Ge2CO2 (#119) / PBE+D3 / unit cell volume: 123.9 Å³ / number of atoms in the cell: 10